Compound	Symmetry	Theory	Result
monoclinic Cu5Sn2S7	C2, monoclinic	DFT-r2SCAN	unit-cell volume 546.6 Å³; number of formula units Z 2
monoclinic HgPbMg2Te4	C2/m, monoclinic	DFT-PBEsol	unit cell volume 448.3 Å³; number of formula units Z 2
Hf3Se5Te	R3	rev-vdW-DF2	unit-cell volume (hexagonal axes) 699.3 Å³; number of atoms in the cell 27; volume per atom 25.90 Å³
tetragonal Ag2BiGaTe4	I-4, tetragonal	DFT-HSE06	unit cell volume (Z = 2) 554.6 Å³
rhombohedral Pd2Ni3	R-3m, rhombohedral	DFT-r2SCAN	unit cell volume (hexagonal axes) 187.8 Å³; number of formula units Z 3
simple cubic P	-	vdW-DF2	volume of the unit cell 17.12 Å³; number of atoms in the cell 1
orthorhombic SrCaZnN2	Cmcm, orthorhombic	PET-OMAD-S (machine-learned potential)	volume of the conventional unit cell 342.9 Å³; number of atoms in the cell 20
Ti2AgCu	P4mm	MS-PBEl	unit cell volume 62.16 Å³; number of atoms in the cell 4; volume per atom 15.54 Å³
rhombohedral Cd3ZnSe4	R3m, rhombohedral	DFT-r2SCAN	unit cell volume (hexagonal axes) 654.5 Å³; number of formula units Z 3
orthorhombic YbNiIn2	Cmcm, orthorhombic	DFT-PBEsol	cell volume V 322.8 Å³; number of atoms in the cell 16
hexagonal Ho3CuSiS7	P63, hexagonal	DFT-r2SCAN	unit-cell volume 474.5 Å³; number of formula units Z 2
monoclinic Cu3AgCd2Si2S8	C2, monoclinic	DFT-PBEsol	volume of the conventional unit cell (32 atoms) 616.8 Å³